Computed values

Q: What does DFT (r2SCAN) give for Pd$_{7}$Zn (space group Fm$\bar{3}$m)?
A: The smallest palladium–palladium separation d$_{min}$ is 2.75 Å and the d$_{NN}$(Pd–Zn) is 2.75 Å.